HSE06 with spin-orbit coupling where it matters, at 300 K run on In3SbS6 (#11) finished: HSE06 electron DOS mass = 0.51 m_0
HSE06 with spin-orbit coupling where it matters, at 300 K run on GaAl2N3 (#8) finished: HSE06 electron DOS mass = 0.28 m_0
HSE06 with spin-orbit coupling where it matters, at 300 K run on Ca2In2O5 (#46) finished: HSE06 electron DOS mass = 0.36 m_0